r2SCAN+SOC run on Pd2Y2O7 (Fd-3m) finished: magnitude of the valence-band spin splitting = 0.00 meV, valence-band spin-splitting strength α_v = 0.00 eV Å, conduction-electron spin splitting = 0.00 meV, spin-splitting coefficient α for conduction electrons = 0.00 eV Å
r2SCAN+SOC run on C8H4O4Zn (P21/c) finished: magnitude of the valence-band spin splitting = 0.00 meV, valence-band spin-splitting strength α_v = 0.00 eV Å, conduction-electron spin splitting = 0.00 meV, spin-splitting coefficient α for conduction electrons = 0.00 eV Å
r2SCAN+SOC run on NaIO3 (P6_3) finished: magnitude of the valence-band spin splitting = 9 meV, conduction-electron spin splitting = 270 meV, spin-splitting coefficient α for conduction electrons = 1.0 eV Å
r2SCAN+SOC run on RbGeIO6 (P312) finished: magnitude of the valence-band spin splitting = 9 meV, conduction-electron spin splitting = 0.00 meV
r2SCAN+SOC run on BaNaBS3 (C2/m) finished: magnitude of the valence-band spin splitting = 0.00 meV, valence-band spin-splitting strength α_v = 0.00 eV Å, conduction-electron spin splitting = 0.00 meV, spin-splitting coefficient α for conduction electrons = 0.00 eV Å
r2SCAN+SOC run on RhNaF4 (P2_1/c) finished: magnitude of the valence-band spin splitting = 0.00 meV, valence-band spin-splitting strength α_v = 0.00 eV Å, conduction-electron spin splitting = 0.00 meV, spin-splitting coefficient α for conduction electrons = 0.00 eV Å
r2SCAN+SOC run on C9H16N2O6 (Cc) finished: magnitude of the valence-band spin splitting = 2 meV, conduction-electron spin splitting = 0.00 meV
r2SCAN+SOC run on C11H23Cl2NSi2Ti (P-1) finished: magnitude of the valence-band spin splitting = 0.00 meV, valence-band spin-splitting strength α_v = 0.00 eV Å, conduction-electron spin splitting = 0.00 meV, spin-splitting coefficient α for conduction electrons = 0.00 eV Å
r2SCAN+SOC run on InAuTe2 (I-42m) finished: magnitude of the valence-band spin splitting = 20 meV, conduction-electron spin splitting = 25 meV, spin-splitting coefficient α for conduction electrons = 0.54 eV Å
r2SCAN+SOC run on La3Si2O7Cl3 (P21) finished: magnitude of the valence-band spin splitting = 20 meV, conduction-electron spin splitting = 6 meV
r2SCAN+SOC run on C10H2F4O2S (P-1) finished: magnitude of the valence-band spin splitting = 0.00 meV, valence-band spin-splitting strength α_v = 0.00 eV Å, conduction-electron spin splitting = 0.00 meV, spin-splitting coefficient α for conduction electrons = 0.00 eV Å
r2SCAN+SOC run on C13H14O2S2 (P-1) finished: magnitude of the valence-band spin splitting = 0.00 meV, valence-band spin-splitting strength α_v = 0.00 eV Å, conduction-electron spin splitting = 0.00 meV, spin-splitting coefficient α for conduction electrons = 0.00 eV Å